Simulation summary

Q: What does r²SCAN+U ΔSCF, scaled to measurement give for SrAl2S4 in Cccm?
A: The estimated energy of Ce³⁺'s lowest 4f-5d absorption is 3.20 eV.